{"compound": "FeSeBr7", "space_group": "No. 7", "method": "r²SCAN+U+rVV10", "C46 [GPa]": 2.5}
{"compound": "Hf2Ru6C", "space_group": "Fm-3m", "method": "DFT (r2SCAN)", "C11 [GPa]": 385, "C12 [GPa]": 211, "C44 [GPa]": 158}
{"compound": "CaAuSb", "space_group": "No. 186", "method": "DFT (r2SCAN)", "C11 [GPa]": 138, "C12 [GPa]": 73.0, "C13 [GPa]": 24.3, "C33 [GPa]": 39.8, "C44 [GPa]": 27.8}
{"compound": "TiMo5", "space_group": "Cmmm", "method": "DFT (r2SCAN)", "C11 [GPa]": 383, "C12 [GPa]": 149, "C13 [GPa]": 207, "C22 [GPa]": 429, "C23 [GPa]": 148, "C33 [GPa]": 383}
{"compound": "Cu2BeSiS4", "space_group": "No. 121", "method": "DFT (r2SCAN)", "C11 [GPa]": 133, "C12 [GPa]": 74.6, "C13 [GPa]": 74.3, "C33 [GPa]": 137, "C44 [GPa]": 59.9, "C66 [GPa]": 60.4}
{"compound": "Rb5PuO6", "space_group": "No. 12", "method": "DFT (r2SCAN)", "C11 [GPa]": 71.4, "C12 [GPa]": 29.1, "C13 [GPa]": 21.9, "C22 [GPa]": 63.5, "C23 [GPa]": 9.0, "C33 [GPa]": 73.4}
{"compound": "Sr2MgNi3Sn4", "space_group": "P-4m2", "method": "DFT (r2SCAN)", "C11 [GPa]": 121, "C12 [GPa]": 32.2, "C13 [GPa]": 55.3, "C33 [GPa]": 104, "C44 [GPa]": 34.2, "C66 [GPa]": 30.4}
{"compound": "Ca8Zn3CoSi8O28", "space_group": "No. 81", "method": "r²SCAN+U", "C16 [GPa]": -0.2}
{"compound": "Ca2Os2O7", "space_group": "No. 5", "method": "DFT (r2SCAN)", "C11 [GPa]": 300, "C12 [GPa]": 108, "C13 [GPa]": 115, "C22 [GPa]": 237, "C23 [GPa]": 104, "C33 [GPa]": 328}
{"compound": "ScRhIn4Ga", "space_group": "No. 123", "method": "DFT (r2SCAN)", "C11 [GPa]": 148, "C12 [GPa]": 38.0, "C13 [GPa]": 65.2, "C33 [GPa]": 133, "C44 [GPa]": 40.6, "C66 [GPa]": 26.2}
{"compound": "Ba4Mn3O7(BO3)", "space_group": "No. 38", "method": "r²SCAN+U and HSE06", "C11 [GPa]": 228, "C12 [GPa]": 77.7, "C13 [GPa]": 88.3, "C22 [GPa]": 165, "C23 [GPa]": 74.9, "C33 [GPa]": 200}
{"compound": "C11H14N2OS", "space_group": "P-1", "method": "r²SCAN+rVV10", "C45 [GPa]": 1.6, "C46 [GPa]": -2.1, "C56 [GPa]": 1.2}
{"compound": "NdAuAl", "space_group": "No. 62", "method": "DFT (r2SCAN)", "C44 [GPa]": 57.7, "C55 [GPa]": 34.6, "C66 [GPa]": 35.2}
{"compound": "Zr6RhZn5", "space_group": "Immm", "method": "DFT (r2SCAN)", "C44 [GPa]": 53.7, "C55 [GPa]": 23.3, "C66 [GPa]": 55.1}
{"compound": "C7H13N3", "space_group": "P-1", "method": "r²SCAN+rVV10", "C24 [GPa]": -4.7, "C25 [GPa]": -2.3, "C26 [GPa]": -0.1, "C34 [GPa]": 1.1, "C35 [GPa]": -1.4, "C36 [GPa]": 1.2}
{"compound": "Sr2LaAgSe4", "space_group": "No. 10", "method": "r²SCAN+rVV10", "C11 [GPa]": 77.0, "C12 [GPa]": 33.6, "C13 [GPa]": 41.9, "C22 [GPa]": 91.1, "C23 [GPa]": 37.3, "C33 [GPa]": 82.0}